First-principles data

DFT-HSE06 run on Ca2MgGeN (P4/mmm) finished: cell volume = 99.10 Å³, number of formula units Z = 1
DFT-r2SCAN run on HoAu (#221) finished: cell volume = 44.84 Å³, number of formula units Z = 1, volume per atom = 22.42 Å³
DFT-r2SCAN run on CaCu4O3 (#7) finished: cell volume = 913.6 Å³, number of formula units Z = 10, volume per atom = 11.42 Å³
r²SCAN+rVV10 run on Ca2La2Cu4O9 (#12) finished: cell volume (Z = 2) = 433.5 Å³, volume per atom = 12.75 Å³
DFT-r2SCAN run on Si3GeC4 (P-43m) finished: cell volume = 85.94 Å³, number of atoms in the cell = 8
r²SCAN+D3(BJ)-ATM run on minrecordite CaZnC2O6 finished: cell volume (hexagonal axes, Z = 3) = 318.7 Å³, volume per atom = 10.62 Å³
SevenNet-l3i5 (machine-learned potential) run on CdZn3GeO6 (#160) finished: cell volume (hexagonal axes, 33 atoms) = 410.9 Å³, volume per atom = 12.45 Å³
DFT-r2SCAN run on YRh2Si (#194) finished: cell volume (24 atoms) = 396.2 Å³